{"compound": "β-BeO", "system": "+1.2% (100) biaxial strain", "method": "r2SCAN meta-GGA", "ΔE vs. the undeformed cell [meV per atom]": 2.541, "mean in-plane stress (negative in compression) [GPa]": 5.120}
{"compound": "Pt1 Se4 Te1", "space_group": "C2/m, #12", "system": "Te-site vacancy (VTe), at the chemical potential limit most favorable to the defect", "method": "r2SCAN+rVV10 with HSE06 band edges", "remark": "further charges may be stable", "formation energy with the Fermi level at midgap [eV]": 1.08}
{"compound": "Hf2 Pt2 Sc1", "space_group": "P4/mbm, #127", "method": "r2SCAN meta-GGA", "principal component of the electric field gradient at the scandium site [×10²¹ V/m²]": 5.37, "electric field gradient asymmetry η at the scandium nucleus": 0.00, "magnitude of the Sc quadrupole coupling constant [MHz]": 28.6, "maximum scandium nuclear quadrupole resonance (NQR) frequency [MHz]": 6.12}
{"compound": "Cu2 Fe1 In1 S4", "space_group": "I-42m, #121", "method": "r2SCAN meta-GGA", "first-neighbor distance r(Fe–S) [Å]": 2.29, "first-neighbor distance r(Cu–S) [Å]": 2.30, "first-neighbor distance r(In–S) [Å]": 2.48}
{"compound": "Cu1 Pt1 Ti1 Zn1", "space_group": "F-43m, #216", "method": "r2SCAN meta-GGA", "average partial charge on titanium by Bader partitioning [e]": 1.53, "average partial charge on platinum by Bader partitioning [e]": -1.56, "average partial charge on copper by Bader partitioning [e]": -0.26, "average partial charge on zinc by Bader partitioning [e]": 0.29}
{"compound": "Cu2 Sn1 Zr2", "space_group": "P4/mbm, #127", "method": "r2SCAN meta-GGA", "Fermi-level density of states g(EF) in the presence of SOC [per eV per atom]": 0.41}
{"compound": "Hg8Cd7RuTe8Se8", "space_group": "P1", "method": "r2SCAN+rVV10", "K0 [GPa]": 47}
{"compound": "Cu15Si4(110)/GaF3(10-14) junction", "method": "r2SCAN+rVV10", "remark": "this method failed a lab check: work of separation", "W_sep [J m-2]": 1.07}
{"compound": "Ca3 Si4 Zn2", "space_group": "C2/m, #12", "method": "r2SCAN meta-GGA", "remark": "metallic, and in good metals electrons carry most of the heat", "Pugh's ratio B/G": 1.32, "compressional wave velocity [km/s]": 6.37, "shear wave velocity [km/s]": 3.91, "average sound velocity [km/s]": 4.32, "Debye characteristic temperature [K]": 467, "glass limit of κ_lat [W m-1 K-1]": 1.0}
{"compound": "La2 S1 Se1 Te4", "system": "neutral Se-site vacancy (VSe) in a sheet, 32-atom supercell", "method": "EV93", "electronic DOS in a window of about ±0.4 eV centered on the Fermi energy [states/eV per atom]": 0.246}
{"compound": "Ba1 Pd2 S4", "space_group": "P21/m, #11", "system": "F substitutional on S (FS), Wyckoff 2e, fractional coordinates (0.8, 0.25, 0.51), defect formation energy minimized over allowed chemical potentials", "method": "r2SCAN with HSE06 band edges", "E_form at the VBM (q = +1) [eV]": 1.45, "E_form at the VBM (q = 0) [eV]": 1.60, "E_form at the VBM (q = -1) [eV]": 2.54}
{"compound": "ThCr2Si2-type LaPd2As2(103) surface", "system": "Pd-terminated, with As beneath", "method": "r2SCAN meta-GGA", "Δz of surface Pd (positive away from the slab center) [Å]": -0.48}
{"compound": "Ca1 Mn1 O6 Sb1", "space_group": "P-31c, #163", "system": "absolute temperature 600 K", "method": "r2SCAN+U", "cubic anharmonicity of the forces at classical thermal amplitudes as a percentage of the harmonic term": 27, "percent of heat-carrying phonon scattering due to four-phonon processes": 8, "100 × κC/(κP + κC)": 13}
{"compound": "O6 Sr1 V2", "space_group": "C2/m, #12", "system": "+2.4% (010) biaxial strain", "method": "DFT (PBEsol)", "ΔE vs. the undeformed cell [meV per atom]": 4.187}
{"compound": "PtBe5", "space_group": "F-43m", "system": "at 300 K", "method": "r2SCAN meta-GGA", "median MFP of heat-carrying phonons [nm]": 70, "median group velocity of heat-carrying phonons [km/s]": 3.5, "median phonon lifetime (heat-carrying modes) [ps]": 23}
{"compound": "Ba1 O9 Ti4", "space_group": "Pmmn, #59", "system": "Cl substitutional on O (ClO), Wyckoff position 4e at (0.25, 0.6, 0.94)", "method": "DD-RSH-CAM", "remark": "further charges may be stable", "zero-phonon line (ZPL) for hole capture at q = 0 [eV]": 4.02, "dFC (hole capture, initial charge state 0) [eV]": 1.10, "average phonon energy for hole capture in charge state 0 [meV]": 84, "lower-bound estimate of the Huang–Rhys parameter S for hole trapping in charge state 0": 13.1, "classical energy barrier for hole capture by multiphonon emission at charge 0 [eV]": 1.94, "PL band maximum ħω_max for radiative capture of a VBM hole in charge state 0 [eV]": 2.92}
{"compound": "Ba2 O5 Ti2", "space_group": "Imma, #74", "method": "r2SCAN+U", "electronic density of states at the Fermi level N(EF) [per eV per atom]": 0.078}
{"compound": "Co1 Nb1 Ni4", "space_group": "F-43m, #216", "method": "GAM", "formation energy [eV atom⁻¹]": -0.07}
{"compound": "Br6 In3 Rb1", "space_group": "P21/c, #14", "method": "r2SCAN+rVV10", "principal component of the electric field gradient at the rubidium site [×10²¹ V/m²]": -2.92, "electric field gradient asymmetry η at the rubidium nucleus": 0.97, "magnitude of the Rb quadrupole coupling constant [MHz]": 9.42, "maximum rubidium nuclear quadrupole resonance (NQR) frequency [MHz]": 5.39}
{"compound": "C49 ZrSi2", "system": "-2% (001) biaxial strain", "method": "PET-OMat-S (machine-learned potential)", "lowest optical-branch frequency at the BZ center (negative for an imaginary mode) [cm⁻¹]": 154.3}
{"compound": "monoclinic CrCl3", "experimental value": "formation enthalpy = -570.3 kJ/mol (monoclinic, 298 K)", "method": "r2SCAN meta-GGA", "formation energy [eV atom⁻¹]": -1.53}
{"compound": "AgTaS3", "space_group": "Cmcm", "method": "HSE06 + SOC", "thermoelectric power of the undoped crystal at 300 K [μV K⁻¹]": 64, "thermoelectric power of the undoped crystal at 600 K [μV K⁻¹]": 53, "thermoelectric power of the undoped crystal at 900 K [μV K⁻¹]": 48}
{"compound": "Al1 Lu1", "space_group": "Pm-3m, #221", "system": "under uniaxial strain of +0.8% in the [001] direction", "method": "HSE06 hybrid DFT", "calculated energy gap [eV]": 0.00}
{"compound": "C2 Hf3 Nb1 Si2", "space_group": "P3m1, #156", "system": "under uniaxial strain of +1.5% in the [1-100] direction", "method": "r2SCAN meta-GGA", "mean transverse strain ε_trans [%]": -0.468}
{"compound": "BiTi4S8", "space_group": "F-43m", "method": "r2SCAN + SOC", "orbital moment per Ti atom (M ∥ a) [μB]": -0.016}
{"compound": "TiPt3 deposited on N-terminated diamond(001)", "method": "r2SCAN with HSE06 band edges", "remark": "this method failed its lab check", "barrier height ΦBn [eV]": 3.61, "barrier height ΦBp [eV]": 1.68}
{"compound": "O2 Si1", "space_group": "P21/c, #14", "experimental value": "O2 Si1 (cristobalite): refractive index = 1.487 (at 589 nm); O2 Si1 (α-quartz, P3121): exciton binding energy = 0.6 eV (single crystal, approximate, absorption edge minus first exciton peak)", "method": "HSE06+BSE", "binding energy Eb of the lowest-energy direct exciton [eV]": 1.255, "refractive index at 589 nm including excitonic effects": 1.551}
{"compound": "ZrSi2(001)/Si3Ge(112) [diamond structure (110)] junction", "method": "r2SCAN+rVV10", "minimum atom–atom distance between film and substrate [Å]": 2.32, "interface dipole potential [eV]": -0.27}
{"compound": "Au1 Pd2 Zn1", "space_group": "P4/mmm, #123", "method": "r2SCAN meta-GGA", "average volume per atom [Å³ per atom]": 15.1}
{"compound": "Ba1 Co1 S3 U1", "space_group": "Cmcm, #63", "method": "r2SCAN meta-GGA", "Co magnetic moment [μB]": -1.65, "U magnetic moment [μB]": 2.23}
{"compound": "Ge1 O4 Zn2", "space_group": "I-42m, #121", "system": "in the Zn2SiO4 lattice", "experimental value": "unstrained Ge1 O4 Zn2 (R-3): band gap = 4.68 eV", "method": "HSE06 hybrid DFT", "calculated direct gap Eg,dir [eV]": 4.082}
{"compound": "PbCdSn2Se4", "space_group": "C2/m", "system": "-1.5% biaxial strain in the (010) plane", "method": "r2SCAN+rVV10", "average volume per atom [Å³ per atom]": 26.0}